monoclinic zirconium(IV) oxide, substitutional magnesium impurity at the zirconium site neighboring a substitutional lanthanum impurity at the zirconium site (Mg_Zr–La_Zr) by PBE0 -> binding energy (positive if they attract) (La_Zr(-1) + Mg_Zr(-2) → La_Zr–Mg_Zr(-3)) -0.11 eV